Calculated properties

1. PdPt₅B₂ (Immm, No. 71), constrained to the PdNi₅B₂ lattice: DFT (PBEsol) bulk modulus B 839 GPa
2. non-crystalline B₀.₃₄Y₀.₃Si₀.₁₉Al₀.₁₇O₁.₄₈N₀.₀₈: r²SCAN+rVV10 (remark: a learned potential made the glass) specific heat capacity in the harmonic approximation at 500 K 0.786 J/(g K), specific heat capacity in the harmonic approximation at 600 K 0.833 J/(g K)
3. Sr(NO₃)₂ (Fdd2, No. 43): r2SCAN meta-GGA dominant Raman mode frequency 1111 cm-1, percent area of the most intense Raman band 23, scattering efficiency of the strongest Raman line 93 ×10⁻⁹ per cm per sr, sum of the scattering efficiencies of all Raman lines 410 ×10⁻⁹ per cm per sr, isotropic average of the electronic dielectric tensor 2.46 [expt.: Sr(NO3)2 (Pa-3): electronic permittivity = 2.46]
4. MnNi₇ (Fm3̄m, No. 225), P = 4 GPa: OFR2 net magnetic moment μ 1.0 Bohr magnetons per atom
5. Lu(CH₃ON)₂(HCO₂)₃ (C2, No. 5): r2SCAN meta-GGA (remark: signs depend on the cell's orientation) piezoelectric polarisation per unit strain, e34 0.03 C/m², piezoelectric polarisation per unit strain, e36 0.11 C/m²
6. SrPtGe₃ (I4mm, No. 107): DFT (PBEsol) mean atomic volume 20 A^3/atom
7. ZrTaP (P6̄2m, No. 189): MACE-MPA-0 (machine-learned potential) mean atomic volume 17 A^3/atom
8. NpI₃Cl (Cmcm, No. 63): r²SCAN+rVV10 separation of the two highest valence bands in the VBM spin channel 0.01 eV
9. ScNiC₂ (P4/nmm, No. 129): r2SCAN meta-GGA calculated band gap Eg 0.0 eV
10. Sr₂Au₂Ga (C2/c, No. 15): r2SCAN meta-GGA mean atomic volume 26 A^3/atom
11. CsBiVI₆ (P312, No. 149): r²SCAN+U+rVV10 energy above the ground-state hull 65 meV per atom, ρ 4.46 g cm⁻³, ΔHf (incl. SOC) -0.798 eV per atom
12. ordered ZrHf₀.₇₅Ti₀.₂₅Ge (I4̄2m, No. 121): PET-MAD-S 1.6 (machine-learned potential) min. optical phonon freq. at Γ (imag. as negative) 70.30 cm-1
13. C₁₈H₁₀Cd₂N₄O₁₂ (C2/m, No. 12): r²SCAN+rVV10 Bader partial charge averaged over Cd sites 1.40 e, Bader partial charge averaged over C sites 0.75 e, Bader partial charge averaged over O sites -1.21 e, Bader partial charge averaged over N sites -1.29 e, Bader partial charge averaged over H sites 0.34 e
14. Ni₃Rh₃Ir₂ (C2/m, No. 12): r2SCAN meta-GGA mean atomic volume 13 A^3/atom
15. Aurivillius-phase SrBi₂Nb₂O₉ (Cmc2₁, No. 36), n-type conduction: r²SCAN + SOC peak thermoelectric power factor per relaxation time at room temperature 9.0 ×10¹⁰ W/(m K² s), peak thermoelectric power factor per relaxation time at 600 K 19 ×10¹⁰ W/(m K² s), peak thermoelectric power factor per relaxation time at 900 K 28 ×10¹⁰ W/(m K² s)
16. Au₂PdSn (I4̄m2, No. 119): HSE06 hybrid DFT calculated band gap Eg 0.0 eV
17. Mg₂Rh₃Si (Cmmm, No. 65): r2SCAN meta-GGA ε′(633 nm) -2.0, imaginary part of the dielectric function at 633 nm 18
18. Y₅Co₂O₁₂ (P1, No. 1): r²SCAN+U occupation n_4d per Y atom 1.1, centroid of the occupied Y 4d PDOS (E_VBM = 0) -2.33 eV, occupation n_3d per Co atom 6.8, centroid of the occupied Co 3d PDOS (E_VBM = 0) -4.03 eV, occupation n_2p per O atom 4.9, centroid of the occupied O 2p PDOS (E_VBM = 0) -2.07 eV
19. Fm3̄m ZrC(100)/F4̄3m CdSe(110) interface: r²SCAN+rVV10 (remark: this method failed a lab check: work of separation) ideal work of separation 0.59 J/m²
20. HfMoN(001) slab (P4/nmm, No. 129): r2SCAN meta-GGA surface energy 1.6 J/m²
21. CsTl₂MnBr₅ (I4/mcm, No. 140): r²SCAN+U+rVV10 average spin moment per Mn atom including induced moments 5 Bohr magnetons
22. rocksalt NpSe: LDA+SOC net magnetic moment μ 1.5 Bohr magnetons per atom
23. Sr₅Al₉(011̄2) slab (R3̄m, No. 166), outermost layer Sr, subsurface Al and Sr: r2SCAN meta-GGA mean tensile surface stress (τ11 + τ22)/2 1.2 N/m
24. SrMgAu₂In (I4̄m2, No. 119): r2SCAN meta-GGA (remark: metallic, and in good metals electrons carry most of the heat) Pugh's ratio B/G 3.43, longitudinal speed of sound 3.21 km s⁻¹, transverse speed of sound 1.47 km s⁻¹, mean acoustic wave velocity 1.66 km s⁻¹, Debye temperature 171 K, minimal lattice thermal conductivity (k_min) 0.41 W/m·K
25. Ba₄P₂O (Cmce, No. 64): r²SCAN + SOC (remark: The undoped crystal's own electrons and holes change the coefficient by 10 μV/K or more up to 10¹⁸ per cm³ at 900 K, and the second set's often at heavier doping and lower temperature too. Those values hang on the gap, and on giving electrons and holes the same relaxation time. r2SCAN usually makes a gap too narrow. HSE06 gives these bands a gap of 1.58 eV) Seebeck coefficient along a at zero doping and T = 900 K -503 uV/K, intrinsic c-axis thermopower at 900 K -475 uV/K
26. Ta₅W₄Pt (P4/mmm, No. 123): HSE06 hybrid DFT (remark: doubtful: it includes the strain energy of another functional's geometry) formation enthalpy -0.2 eV per atom
27. CaGa₂O₄ (Pna2₁, No. 33), Gaᵢ: r²SCAN with HSE06 band edges (0/+) defect level above the top of the valence band 4.83 eV, (0/+) defect level below the bottom of the conduction band 0.04 eV
28. CoSn2 (Fm-3m): r2SCAN meta-GGA average Bader volume of Co 14.9 Å3, average Bader volume of Sn 21.5 Å3
29. cementite-type Pd₃Si: r2SCAN meta-GGA ωp 2.8 eV, root-mean-square Fermi velocity 0.46 ×10⁶ m/s, ω_log 14 meV, root-mean-square phonon energy ħω_2 weighted by electron–phonon coupling 19 meV, λ⟨ω²⟩ 62 meV², λ-weighted median phonon energy 13 meV
30. PbHoInBr₆ (P3̄1c, No. 163): r²SCAN+rVV10 shifted to the HSE06 gap (remark: 4f levels left out) direct-transition absorption onset at α = 1 × 10⁴ cm⁻¹ 3.84 eV, calculated optical absorption onset relative to Eg 0.05 eV, direct-transition absorption onset at α = 10 × 10⁴ cm⁻¹ 4.05 eV, linear absorption coefficient (direct transitions, 589 nm) 0.00 per μm, ideal solar cell efficiency for a 0.5 μm thick absorber with direct absorption only 0.2 %
31. Fm3̄m Co₂FeAl(111)/P3̄m1 MgI₂(0001) interface: r²SCAN+rVV10 shortest interatomic distance across the interface 2.75 Å, interfacial dipole 0.854 eV
32. CaCu₅Al₇ (Imm2, No. 44): r2SCAN meta-GGA reflection dip wavelength λ_dip 720 nm, reflectance R(λ_dip) 61 %